Computed values

According to PBE0, SrBrF5 [P-1] has a net magnetisation of 0.00 μB per formula unit.

According to rev-vdW-DF2, CsSrI3 [P4/mmm] has a magnetic moment per formula unit of 0.00 μB.

According to r2SCAN+D3(BJ)-ATM, Al2VO5 [Cmcm] has a total magnetic moment per formula unit of 1.00 μB.

At the r2SCAN meta-GGA level, Bi2MgGeO6 [R3] shows a magnetic moment per formula unit of 0.00 μB.

According to r2SCAN+rVV10, Cu2PO4 [C2/c] has a net magnetisation of 0.00 μB per formula unit.

At the HISS level, GdO2 [C2/m] (remark: other calculations of this phase find no net moment) shows a magnetic moment of 7.00 μB per formula unit.

According to r2SCAN+rVV10, Cu4CrSe5 [R3m] (remark: the magnetic order is undecided) has a magnetic moment per formula unit of 2.58 μB.

At the r2SCAN meta-GGA level, PbHg3S4 [I-42m] shows a magnetic moment of 0.00 μB/formula unit.

According to r2SCAN+rVV10, Mg5FeNi2O8 [P4/mmm] (remark: not the ground state) has a net magnetic moment of 8.0 μB/formula unit.

According to r2SCAN meta-GGA, BiIn16V15O64 [P1] has a net moment of 0.00 μB/formula unit.

At the r2SCAN meta-GGA level, Fe2ZrAl [Pmma] shows a total magnetic moment of 0.00 μB/formula unit.

According to r2SCAN+U, Mo2Si4O7(PO4)4 [P-1] has a total magnetic moment per formula unit of 0.00 μB.

According to DFT (PBE), LaTcN2 [P4/mmm] has a net moment per formula unit of 0.00 μB.

According to DFT-LDA, MnPtS4 [P-1] has a magnetic moment of 0.00 μB per formula unit.

According to HSE06 hybrid DFT, LaZnGa2AlP4O [P63mc] has a magnetic moment per formula unit of 0.00 μB.

According to r2SCAN meta-GGA, LaMoN3 [C2/c] has a net moment per formula unit of 0.00 μB.

According to DFT-LDA, TaTi2NbO8 [Pmmm] has a net magnetic moment of 0.02 μB/formula unit.

At the r2SCAN meta-GGA level, NaTl2Sn [I4/mmm] shows a total magnetic moment per formula unit of 0.00 μB.

At the r2SCAN+rVV10 level, CsRbCl2 [Fm-3m] shows a magnetic moment per formula unit of 0.00 μB.

At the BEEF-vdW level, Sr2FeO3Br [P4/nmm] (remark: other calculations of this phase find no net moment) shows a total spin moment of 4.56 μB per formula unit.

At the DFT (PBE) level, BaCaSe2 [R-3m] shows a magnetic moment per formula unit of 0.00 μB.

According to r2SCAN+rVV10, MnGeTe2 [Pmn21] has a magnetic moment per formula unit of 0.00 μB.

According to r2SCAN meta-GGA, CaGaSiH [P3m1] has a net magnetic moment of 0.00 μB/formula unit.

According to r2SCAN meta-GGA, CrSbS2 [P21/m] has a magnetic moment of 0.00 μB/formula unit.